- Ca₃YNP₂ (#71): r²SCAN longest distance from N to its first shell of neighbours 2.550 Å
- Ga₃Al₂N₄Sb (#8), +3% isotropic strain within the (001) plane: GGA-PBEsol longest distance from N to its first shell of neighbours 2.053 Å, strain normal to the (001) plane -3.371 %